DFT results

Crystal	Space group	Theory	Result
orthorhombic LaAsSe	Cmce	r2SCAN+rVV10	interband ε2 (0.5 eV) 22; interband ε2 (0.75 eV) 18; interband ε2 (1 eV) 15; interband ε2 (1.25 eV) 12; interband ε2 (1.5 eV) 6.5; interband ε2 (2 eV) 5.6
hexagonal La6CoZn2	P-62m	r²SCAN	interband ε2 (0.5 eV) 91; interband ε2 (0.75 eV) 82; interband ε2 (1 eV) 67; interband ε2 (1.25 eV) 45; interband ε2 (1.5 eV) 35; interband ε2 (2 eV) 23
orthorhombic FrAu	Cmcm	r²SCAN	interband ε2 (0.5 eV) 2.7; interband ε2 (0.75 eV) 4.2; interband ε2 (1 eV) 5.4; interband ε2 (1.25 eV) 5.1; interband ε2 (1.5 eV) 4.9; interband ε2 (2 eV) 6.8
ScZrIrAg	F-43m	r²SCAN	interband ε2 (3 eV) 8.3; interband ε2 (5 eV) 10
Ru2Rh3	C2/m	r²SCAN	interband ε2 (0.5 eV) 207; interband ε2 (0.75 eV) 106; interband ε2 (1 eV) 73; interband ε2 (1.25 eV) 66; interband ε2 (1.5 eV) 59; interband ε2 (2 eV) 41
orthorhombic Zr3NiIr2InGa2	Amm2	r²SCAN	interband ε2 (0.5 eV) 38; interband ε2 (0.75 eV) 22; interband ε2 (1 eV) 19; interband ε2 (1.25 eV) 35; interband ε2 (1.5 eV) 30; interband ε2 (2 eV) 24
Hf10Sn7	P-31m	r²SCAN	interband ε2 (3 eV) 13; interband ε2 (5 eV) 12
tetragonal Pd7InP2Te2	I4/mmm	r²SCAN	interband ε2 (0.5 eV) 30; interband ε2 (0.75 eV) 36; interband ε2 (1 eV) 46; interband ε2 (1.25 eV) 43; interband ε2 (1.5 eV) 43; interband ε2 (2 eV) 23
Sc8C3NSe3	R-3m	r²SCAN	interband ε2 (3 eV) 7.4; interband ε2 (5 eV) 8.5
tetragonal SrMgAgSn2	I-4m2	r²SCAN	interband ε2 (0.5 eV) 8.7; interband ε2 (0.75 eV) 7.5; interband ε2 (1 eV) 9.5; interband ε2 (1.25 eV) 12; interband ε2 (1.5 eV) 20; interband ε2 (2 eV) 16
trigonal Mg6Rh2Ir	P-3m1	r²SCAN	interband ε2 (3 eV) 9.7; interband ε2 (5 eV) 4.8
tetragonal La2YP2	P4/mbm	r2SCAN+rVV10	interband ε2 (0.5 eV) 22; interband ε2 (0.75 eV) 28; interband ε2 (1 eV) 16; interband ε2 (1.25 eV) 12; interband ε2 (1.5 eV) 6.9; interband ε2 (2 eV) 6.5
tetragonal YSc4Al5	P4/mmm	r²SCAN	interband ε2 (3 eV) 15; interband ε2 (5 eV) 5.4
monoclinic La2C2Cl	C2/c	r²SCAN	interband ε2 (3 eV) 4.1; interband ε2 (5 eV) 3.3
Ag2InAl	P4/mmm	r²SCAN	interband ε2 (0.5 eV) 55; interband ε2 (0.75 eV) 40; interband ε2 (1 eV) 20; interband ε2 (1.25 eV) 33; interband ε2 (1.5 eV) 26; interband ε2 (2 eV) 15
orthorhombic Ca2Ir5Si4	Fmmm	r²SCAN	interband ε2 (3 eV) 9.7; interband ε2 (5 eV) 6.8